Calculated properties

r2SCAN gives NbMn2Al5 (space group I4/mmm) a nearest-neighbour bond length d(Mn–Al) of 2.56 Å and a nearest-neighbour bond length d(Nb–Al) of 2.75 Å.

r2SCAN+rVV10 gives monoclinic Ba2GeTe3 (space group C2/c) a nearest-neighbour bond length d(Ge–Te) of 2.74 Å and a nearest-neighbour bond length d(Ba–Te) of 3.43 Å.

r2SCAN gives cubic Ru2AlGe (space group Fm-3m) a nearest-neighbour bond length d(Ru–Al) of 2.58 Å and a nearest-neighbour bond length d(Ru–Ge) of 2.58 Å.

r2SCAN gives rhombohedral Y3MnAu5 (space group R-3) a nearest-neighbour bond length d(Mn–Au) of 2.67 Å and a nearest-neighbour bond length d(Y–Au) of 2.90 Å.